DFT results

Q: What does r2SCAN give for orthorhombic NiRhB [Fdd2]?
A: The unit cell volume (48 atoms) is 517.9 Å³.

Q: What does r2SCAN give for monoclinic Ag₂SiSe₃ [P2₁/c]?
A: The volume of the unit cell is 585.1 Å³, the number of atoms in the cell is 24 and the volume per atom is 24.38 Å³.

Task: estimate the r2SCAN+rVV10 result for rhombohedral Hg₂IrCu₃ [R3̄m].
Answer: volume of the conventional unit cell (hexagonal axes, 18 atoms) 270.2 Å³

Q: What does r2SCAN+rVV10 give for chalcopyrite LiInS2 [I-42d]?
A: The cell volume is 359.3 Å³ and the number of formula units Z is 4.